Formula  Space group  Functional  Formation enthalpy [eV atom⁻¹]
rhombohedral LaCo3Si7  R-3c  DFT (r2SCAN)  -0.37
orthorhombic sodium manganese(III) oxide  -  r2SCAN+U  -2.05
orthorhombic Fe2Ni4N  Cmmm  DFT (r2SCAN)  0.02
orthorhombic Ba2ZnUTe5  Cmc21  r2SCAN+rVV10  -1.40